Simulation summary

SnMgTe2 (space group No. 166) was studied in LDA, where its formation energy per atom equals -0.51 eV per atom. Within r2SCAN, Pd9MnTa2 (space group No. 123) is found to have a mean Bader atomic volume of tantalum of 12.9 Å³, a mean Bader atomic volume of manganese of 11.4 Å³ and a mean Bader atomic volume of palladium of 16.1 Å³. CdZn5MgO7 (space group No. 8) was studied in r2SCAN, where its m_h* (harmonic average over directions) equals 0.637 m₀, its Γ-point frequency of the computational cell's topmost phonon branch equals 597.0 cm⁻¹ and its energy of mixing ΔE_mix (reference states: MgZn6O7 and MgCd6O7, both in space group Imm2) equals 7.489 meV per atom. YMg5 (space group No. 123) was studied in PBEsol, where its cell volume per atom equals 23.6 Å³/atom. Within r2SCAN, In2PtSr8 (space group No. 12) is found to have a cell volume per atom of 38.6 Å³/atom. Sn6Fe4Y (space group No. 121) was studied in HSE06, where its magnetization M equals 0.88 μB per atom. Within HSE06, Rh2NiCs2Se4 (space group No. 69) is found to have a largest magnitude of the magnetisation integrated over one Rh-centred atomic sphere of 0.71 Bohr magnetons. Within r2SCAN+rVV10, BiIn3 (space group No. 139) is found to have an imaginary part of the dielectric constant due to interband transitions at 0.5 eV of 98, an imaginary part of the dielectric constant due to interband transitions at 0.75 eV of 67, an imaginary part of the dielectric constant due to interband transitions at 1 eV of 62, an imaginary part of the dielectric constant due to interband transitions at 1.25 eV of 53, an imaginary part of the dielectric constant due to interband transitions at 1.5 eV of 44 and an imaginary part of the dielectric constant due to interband transitions at 2 eV of 23.